Computed values

zinc cadmium sulfide Zn$_3$CdS$_4$ in P6$_3$mc, no. 186 by Stillinger-Weber (force field) => mixing enthalpy with respect to P63mc CdS and P63mc ZnS 8.341 meV atom⁻¹